{"compound": "Ni2B", "space_group": "Fddd", "method": "r2SCAN", "width of the hyperbolic frequency range [eV]": 0.00, "average interband contribution to Im(ε) in the 800–2500 nm range": 41}